Computed values

Formula, Space group, Method, Remark, Effective mass of electrons [m0]
BiSbIn2O6, "R3, No. 146", BEEF-vdW, -, 1.71
CsAg2TiCl8, P-1, r2SCAN+rVV10, -, 3.60
Rb2CeYSe4, P2/m, r2SCAN+rVV10, -, 1.50
silver cyanide, "R3m, No. 160", r2SCAN+rVV10, -, 0.64
Ba4SSe3, Cmmm, DFT (r2SCAN), doubtful, 0.42
IrSc3O7, "C2221, No. 20", DFT (r2SCAN), -, 3.10
MgSr5S6, "C2/m, No. 12", DFT (r2SCAN), doubtful, 0.44
La4HfZrO10, Amm2, rSCAN, -, 0.59